| formula | symmetry | method | remark | result |
|---|---|---|---|---|
| Sc4IrCuZn2 | R-3m | PBEsol | - | unit cell volume (hexagonal axes) 410.3 Å³; number of formula units Z 3; volume per atom 17.10 Å³ |
| Zr3HfO8 | P1 | r2SCAN | - | volume of the unit cell 136.0 Å³; number of formula units Z 1 |
| TiAg2K2S4 | P1 | r2SCAN | - | unit cell volume 455.8 Å³; number of atoms in the cell 18 |
| RhScPr2O6 | P21/c | r2SCAN | - | unit-cell volume 253.6 Å³; number of formula units Z 2; volume per atom 12.68 Å³ |
| SnO2 | P42/nmc | LDA | - | volume of the unit cell 66.85 Å³; number of formula units Z 2 |
| RbSbF3Br | P-1 | PBEsol | - | unit-cell volume (Z = 2) 266.2 Å³; volume per atom 22.19 Å³ |
| NbRe3 | P42/mmc | vdW-DF3-opt2 | - | cell volume (8 atoms) 124.1 Å³; volume per atom 15.52 Å³ |
| Hf2N2Se | C2/m | PBEsol | - | volume of the unit cell (10 atoms) 146.9 Å³; volume per atom 14.69 Å³ |
| PbSn2Si5 | Cmm2 | SevenNet-0 (machine-learned potential) | doubtful: it relaxed to a cell whose proportions differ from the given one's by over 8% | unit cell volume 421.1 Å³; number of atoms in the cell 16; volume per atom 26.32 Å³ |
| Pt4Mn3SrO12 | Im-3 | PBE+U | - | cell volume V 467.6 Å³; number of formula units Z 2 |
| InAs | Pa-3 | GAM | - | cell volume (Z = 8) 462.8 Å³ |
| hcp Li | P63/mmc | MACE-MPA-0 (machine-learned potential) | - | volume of the conventional unit cell 39.93 Å³; number of atoms in the cell 2 |
| ZrTl2Ga | Fmmm | PBEsol | - | conventional cell volume (16 atoms) 340.4 Å³ |
| Hf3MnRu4 | P4/mmm | r2SCAN | - | unit cell volume (8 atoms) 129.0 Å³; volume per atom 16.12 Å³ |
| Zn5Te3Se2 | C2 | PBEsol | - | conventional cell volume 511.2 Å³; number of formula units Z 2 |
| HfZrPb2O6 | Pmm2 | MACE-MPA-0 (machine-learned potential) | - | volume of the conventional unit cell 148.8 Å³; number of atoms in the cell 10 |
| Zn9Cd3Tl8Te16 | P1 | r2SCAN | - | unit cell volume (36 atoms) 1094 Å³ |
| AuRb3Br2 | I4/mmm | HSE06 | - | volume of the conventional unit cell 521.3 Å³; number of atoms in the cell 12; volume per atom 43.44 Å³ |
| cinnabar-type HgSe | P3221 | PBEsol+D3(BJ) | - | cell volume V 142.9 Å³; number of atoms in the cell 6; volume per atom 23.82 Å³ |
| Cu3Ni4 | I4/mmm | MACE-MPA-0 (machine-learned potential) | - | cell volume (Z = 2) 159.3 Å³; volume per atom 11.38 Å³ |
| AlBiSc2O6 | P-6m2 | SevenNet-0 (machine-learned potential) | - | unit cell volume (Z = 1) 132.2 Å³ |
| AuCu3-type ScIn3 | Pm-3m | PET-MAD-S 1.6 (machine-learned potential) | - | cell volume V (4 atoms) 90.27 Å³ |
| RbSbF6 | Fm-3m | PBEsol | - | conventional cell volume 815.5 Å³; number of formula units Z 4 |
| Zr3S5Te | P3m1 | HSE06+D3(BJ) | - | conventional cell volume 201.9 Å³; number of formula units Z 1 |
| SrBaB12O8N8 | C2 | HSE06 | - | unit cell volume 679.8 Å³; number of atoms in the cell 60; volume per atom 11.33 Å³ |
| Mg4Y5La3Te4Se12 | Pm | HSE06 | - | conventional cell volume 873.6 Å³; number of formula units Z 1 |
| MoCs2Br5I | I4mm | r2SCAN | - | unit cell volume (18 atoms) 672.4 Å³; volume per atom 37.35 Å³ |
| Rb2Cd2O3 | P21/c | r2SCAN | - | unit cell volume 271.9 Å³; number of atoms in the cell 14 |
| Ga2AlIn2As4Sb | Cm | r2SCAN | - | unit cell volume 523.1 Å³; number of formula units Z 2 |
| Ge2Sn2STe3 | P4/mmm | vdW-DF2 | - | volume of the unit cell 257.0 Å³; number of atoms in the cell 8 |
| CoRbAs3O9 | P1 | PBE+U | - | unit cell volume 452.2 Å³; number of atoms in the cell 28 |
| CrTi3N4 | Pm-3m | PBEsol | - | conventional cell volume 72.73 Å³; number of formula units Z 1; volume per atom 9.091 Å³ |